DFT results

Calculations on Eu$_9$MgB$_{20}$O$_{41}$S$_2$ in P6$_3$/m, No. 176 with DFT (r2SCAN) yield a spin contribution to the Eu magnetic moment of 6.36 μ_B.